Q: What does r²SCAN+rVV10 give for monoclinic Tl₃PaPu₂Se₆ (C2/m, monoclinic)?
A: The Tl 6s electron count per atom (filled states) is 1.9, the occupied Tl 6s band center relative to the Fermi level is -5.85 eV, the Tl 6p electron count per atom (filled states) is 0.9, the Pa 6d electron count per atom (filled states) is 2.4, the Pa 5f electron count per atom (filled states) is 1.8 and the occupied Pa 5f band center relative to the Fermi level is -1.30 eV.

Task: estimate the DFT-r2SCAN result for LaYAl3 (Cmcm).
Answer: Al 3p electron count per atom (filled states) 2.4 and occupied Al 3p band center relative to the Fermi level -1.87 eV

Q: What does r²SCAN+U+rVV10 give for orthorhombic NaMn₂Cl₅ (Cmcm, orthorhombic)?
A: The Mn 3d electron count per atom (filled states) is 5.2, the occupied Mn 3d band center relative to the valence band maximum is -2.46 eV, the Cl 3p electron count per atom (filled states) is 5.7 and the occupied Cl 3p band center relative to the valence band maximum is -1.83 eV.

Task: estimate the DFT-r2SCAN result for rhombohedral InRuF₆ (R-3, rhombohedral).
Answer: In 5s electron count per atom (filled states) 0.4, occupied In 5s band center relative to the valence band maximum -8.06 eV, In 5p electron count per atom (filled states) 0.5, occupied In 5p band center relative to the valence band maximum -6.54 eV, Ru 4d electron count per atom (filled states) 6.0 and occupied Ru 4d band center relative to the valence band maximum -2.27 eV

Q: What does DFT-r2SCAN give for monoclinic FeCo₂Pt₆ (C2/m, monoclinic)?
A: The Fe 3d electron count per atom (filled states) is 6.4, the occupied Fe 3d band center relative to the Fermi level is -3.83 eV, the Co 3d electron count per atom (filled states) is 7.6, the occupied Co 3d band center relative to the Fermi level is -2.70 eV, the Pt 5d electron count per atom (filled states) is 9.0 and the occupied Pt 5d band center relative to the Fermi level is -3.63 eV.

Q: What does DFT-r2SCAN give for Y4CTe2Se (P2/m)?
A: The Y 4d electron count per atom (filled states) is 2.0, the C 2p electron count per atom (filled states) is 3.4, the occupied C 2p band center relative to the Fermi level is -2.29 eV, the Te 5s electron count per atom (filled states) is 1.6, the occupied Te 5s band center relative to the Fermi level is -12.07 eV and the Te 5p electron count per atom (filled states) is 4.6.

Q: What does DFT-r2SCAN give for orthorhombic TaPd₂ (Immm, orthorhombic)?
A: The Ta 5d electron count per atom (filled states) is 3.8, the occupied Ta 5d band center relative to the Fermi level is -2.74 eV, the Pd 4d electron count per atom (filled states) is 9.2 and the occupied Pd 4d band center relative to the Fermi level is -3.61 eV.

Task: estimate the r²SCAN+rVV10 result for monoclinic NbVTe₄ (P2/m, monoclinic).
Answer: Nb 4d electron count per atom (filled states) 4.2, occupied Nb 4d band center relative to the Fermi level -2.66 eV, V 3d electron count per atom (filled states) 3.9, occupied V 3d band center relative to the Fermi level -1.59 eV, Te 5s electron count per atom (filled states) 1.8 and occupied Te 5s band center relative to the Fermi level -11.19 eV